First-principles data

According to r2SCAN, the (0001) surface of Hf2AlN MAX phase (P63/mmc) (remark: on the Hf side of (0001), next to Hf) has a r2SCAN energy of H$_{2}$O fragments coadsorbed on neighboring sites of -3.52 eV.